Sr5Ca2Sn3N2 (Cmmm) by HSE => calculated E_g^SOC 0.00 eV
perovskite calcium tin oxide, at 600 K by r²SCAN => lattice contribution to the thermal conductivity parallel to a 3.4 W/(m·K), lattice thermal conductivity along the b axis 3.5 W/(m·K), phonon thermal conductivity parallel to c 3.5 W/(m·K)
Y3Mg2TiS8 (R-3m) by r²SCAN => Y root mean square displacement (1D RMSD) at 298 K 0.097 Å, Mg root mean square displacement (1D RMSD) at 298 K 0.103 Å, Ti root mean square displacement (1D RMSD) at 298 K 0.095 Å, S root mean square displacement (1D RMSD) at 298 K 0.097 Å
VFeZn (P3m1) by r²SCAN => local magnetic moment on V -1.02 Bohr magnetons, local magnetic moment on Fe 2.43 Bohr magnetons
SmAuGe (Cmc21), -3% biaxial strain in the (0001) plane, other dimensions held by GGA-PBEsol => average distance from each atom to its closest neighbor 2.679 Å, shortest Au nearest-neighbour distance 2.509 Å, maximum first-shell bond length around gold 2.512 Å
Ta2W4Ti (R-3m) by SOGGA => ΔE_f 0.0 eV atom⁻¹
ScZrSnN (P63mc), on the lattice of ScTiSnN by WC => calculated band gap 0.0 eV
V5S4 (I4/m) by r2SCAN+rVV10 => ΔE_f -1.1 eV atom⁻¹